Simulation summary

## Sr2ZrSnO6 in Fm-3m
MACE-MPA-0 (machine-learned potential) results
volume of the unit cell: 570.3 Å³
number of formula units Z: 4